Simulation summary

Within r²SCAN with spin–orbit coupling, Sn₂GeSe₃ in P3m1, No. 156 is found to have a band gap Eg including spin-orbit coupling (r2SCAN) of 0.18 eV. Within r²SCAN with spin–orbit coupling, bismuth tetroxide (BiO₂) in Pmc2₁, No. 26 is found to have a band gap Eg including spin-orbit coupling (r2SCAN) of 0.99 eV. Experiment gives BiO2 (monoclinic, C2/c) an optical gap of 2.0 eV (powder, UV-Vis diffuse reflectance). Within r²SCAN with spin–orbit coupling, NbTl₂CsBr₈ in P2/m, No. 10 is found to have a band gap Eg including spin-orbit coupling (r2SCAN) of 0.78 eV. Ga2Se2S in Cc was studied in r²SCAN with spin–orbit coupling, where its band gap Eg including spin-orbit coupling (r2SCAN) equals 2.02 eV. C₁₆H₁₃Br₂NO in P2₁/m, No. 11 was studied in r²SCAN with spin–orbit coupling, where its band gap Eg including spin-orbit coupling (r2SCAN) equals 2.27 eV. double perovskite barium magnesium tungstate in Fm3̄m, No. 225 was studied in r²SCAN with spin–orbit coupling, where its band gap Eg including spin-orbit coupling (r2SCAN) equals 3.30 eV. PtN₂H₈O₂Cl₂ in P2₁/m, No. 11 was studied in r²SCAN with spin–orbit coupling, where its band gap Eg including spin-orbit coupling (r2SCAN) equals 2.74 eV. Within r²SCAN with spin–orbit coupling, Li₉NS₃ in Pm3̄m, No. 221 is found to have a band gap Eg including spin-orbit coupling (r2SCAN) of 2.94 eV.